DFT results

At the r²SCAN level, AgPt$_{3}$Y$_{4}$ (R-3m, No. 166) shows a unit cell volume (hexagonal axes, 24 atoms) of 520.8 Å³.

At the GGA-PBEsol level, YInCO (P63mc) shows a unit-cell volume of 123.1 Å³ and a number of formula units Z of 2.

At the GGA-PBE level, TiTl$_{4}$S$_{4}$ (Cc, No. 9) shows a unit cell volume (36 atoms) of 1144 Å³.

At the r²SCAN level, LaPbTlF$_{6}$ (Cmcm, No. 63) shows a unit cell volume (Z = 4) of 649.1 Å³.

At the r²SCAN level, Rb4(O2)3 (R3c) shows a volume of the unit cell (hexagonal axes) of 1173 Å³ and a number of atoms in the cell of 60.

According to r²SCAN, Al2O3 (Pna21) has a cell volume (40 atoms) of 359.2 Å³.

According to GGA-PBE, Cu4As2S (P4/mmm) has a unit cell volume of 120.3 Å³ and a number of atoms in the cell of 7.

According to GGA-PBEsol, WTa$_{6}$C$_{7}$ (C2/m, No. 12) has a volume of the conventional unit cell (Z = 2) of 303.3 Å³.

According to HSEsol, Ta$_{2}$Nb$_{5}$TiC$_{6}$ (Amm2, No. 38) has a unit-cell volume of 336.4 Å³ and a number of atoms in the cell of 28.

According to rMS-RPBEl, Rb$_{3}$CsTe$_{2}$ (P-4m2, No. 115) has a cell volume of 353.9 Å³, a number of formula units Z of 1 and a volume per atom of 58.99 Å³.

According to GGA-PBE, B1 LiBr has a unit cell volume (Z = 4) of 167.5 Å³ and a volume per atom of 20.93 Å³.

According to SevenNet-0 (machine-learned potential), Al$_{4}$Cu$_{5}$Hf (P4/mmm, No. 123) (remark: doubtful: it relaxed to a cell whose proportions differ from the given one's by over 8%) has a unit-cell volume (Z = 1) of 140.7 Å³.

At the r2SCAN+rVV10 level, MoFeBiYO$_{7}$ (Cc, No. 9) shows a unit cell volume (Z = 4) of 549.6 Å³ and a volume per atom of 12.49 Å³.

According to r2SCAN+rVV10, SrIr (R-3m) has a volume of the unit cell (hexagonal axes, Z = 6) of 394.4 Å³.

According to r²SCAN, FeCr$_{3}$W$_{2}$ (R-3m, No. 166) has a unit cell volume (hexagonal axes) of 231.1 Å³ and a number of atoms in the cell of 18.

According to GGA-PBEsol, Ga$_{2}$AlCo$_{2}$ (P-3m1, No. 164) has a conventional cell volume of 66.19 Å³, a number of formula units Z of 1 and a volume per atom of 13.24 Å³.

At the r2SCAN-L level, WTi$_{2}$Hf$_{3}$ (Cmmm, No. 65) shows a conventional cell volume of 234.8 Å³ and a number of formula units Z of 2.

At the r²SCAN level, Heusler AlZrNi$_{2}$ shows a unit cell volume (16 atoms) of 225.8 Å³.

At the MS2 level, Rh$_{3}$Ce (Pm-3m, No. 221) shows a unit cell volume of 64.12 Å³ and a number of formula units Z of 1.

According to AM05, CdSeO$_{3}$ (Pnma, No. 62) has a conventional cell volume (Z = 4) of 237.0 Å³.

At the r2SCAN+rVV10 level, RhNiAc$_{4}$Br$_{2}$ (P2/m, No. 10) shows a conventional cell volume (Z = 1) of 260.3 Å³ and a volume per atom of 32.54 Å³.

At the r2SCAN+rVV10 level, 1T-TiCl$_{2}$ shows a cell volume (3 atoms) of 65.10 Å³.

According to HSE06+D3, AlOF (P-3, No. 147) has a cell volume (Z = 6) of 173.5 Å³.

At the GGA-PBEsol level, Al$_{4}$SbAs$_{2}$P (P-42m, No. 111) shows a volume of the conventional unit cell (8 atoms) of 189.5 Å³ and a volume per atom of 23.69 Å³.

At the r2SCAN+rVV10 level, Nd$_{2}$CaTe$_{4}$ (I-42d, No. 122) shows a unit-cell volume of 865.8 Å³ and a number of atoms in the cell of 28.

According to GGA-PBEsol, Al$_{6}$W$_{2}$Ta$_{3}$ (Cmmm, No. 65) has a unit cell volume (22 atoms) of 346.3 Å³ and a volume per atom of 15.74 Å³.

According to r2SCAN0+SOC, In$_{2}$Si$_{2}$O$_{7}$ (Fd-3m, No. 227) has a unit cell volume of 819.6 Å³ and a number of atoms in the cell of 88.

According to PET-OMat-S (machine-learned potential), beta-tin Si (I4$_{1}$/amd, No. 141) has a unit cell volume of 61.22 Å³ and a number of atoms in the cell of 4.

According to GGA-PBE, Ta$_{2}$YCs$_{2}$O$_{8}$ (P4/mmm, No. 123) has a volume of the unit cell (13 atoms) of 231.3 Å³ and a volume per atom of 17.80 Å³.

At the SevenNet-l3i5 (machine-learned potential) level, CoFeP (Pnma, No. 62) shows a volume of the unit cell of 129.8 Å³, a number of formula units Z of 4 and a volume per atom of 10.81 Å³.

According to r²SCAN, SnGeSi$_{6}$ (P-42m, No. 111) has a volume of the unit cell of 176.2 Å³ and a number of formula units Z of 1.

According to PBE0, InLiS$_{2}$ (Pna2$_{1}$, No. 33) has a volume of the conventional unit cell of 365.4 Å³ and a number of formula units Z of 4.